Calculated properties

## monoclinic barium bismuth oxide [C2/m], holes
r²SCAN with spin–orbit coupling results
remark: The undoped crystal's own electrons and holes change the coefficient by 10 μV/K or more up to 10¹⁸ per cm³ at 300 K, up to 10²⁰ at 600 K and up to 10²⁰ at 900 K, and the second set's often at heavier doping and lower temperature too. Those values, of which some even have their sign reversed, hang on the gap, and on giving electrons and holes the same relaxation time. r2SCAN usually makes a gap too narrow. HSE06 gives these bands a gap of 0.59 eV
Seebeck coefficient at 600 K and a carrier concentration of 1e+18 cm⁻³: -49 μV/K
Seebeck coefficient at 600 K and a carrier concentration of 1e+19 cm⁻³: 102 μV/K
Seebeck coefficient at 600 K and a carrier concentration of 1e+20 cm⁻³: 287 μV/K
Seebeck coefficient at 600 K and a carrier concentration of 1e+21 cm⁻³: 108 μV/K

## Li2Pt(OH)6 [P-3], electrons
r²SCAN with spin–orbit coupling results
Seebeck coefficient at 600 K and a carrier concentration of 1e+18 cm⁻³: -754 μV/K
Seebeck coefficient at 600 K and a carrier concentration of 1e+19 cm⁻³: -555 μV/K
Seebeck coefficient at 600 K and a carrier concentration of 1e+20 cm⁻³: -358 μV/K
Seebeck coefficient at 600 K and a carrier concentration of 1e+21 cm⁻³: -172 μV/K